DFT results

When tetragonal NbRuRhCu (P4mm, #99) is calculated with GGA-PBEsol, the direction-averaged ρλ is 14.77 10⁻¹⁶ Ω m², the ρλ perpendicular to the c-axis is 12.44 10⁻¹⁶ Ω m², the product of resistivity and electron mean free path along the c direction is 23.61 10⁻¹⁶ Ω m², the Poisson's ratio ν_H in the Hill approximation is 0.337, the longitudinal sound velocity v_l (polycrystalline) is 5.840 km/s and the transverse wave speed c_T in a polycrystalline solid is 2.897 km/s.
When trigonal SrSi2 (P-3m1, #164) is calculated with GGA-PBEsol, the direction-averaged ρλ is 29.12 10⁻¹⁶ Ω m², the ρλ perpendicular to the c-axis is 25.66 10⁻¹⁶ Ω m², the product of resistivity and electron mean free path along the c direction is 39.85 10⁻¹⁶ Ω m², the Poisson's ratio ν_H in the Hill approximation is 0.249, the longitudinal sound velocity v_l (polycrystalline) is 5.522 km/s and the transverse wave speed c_T in a polycrystalline solid is 3.193 km/s.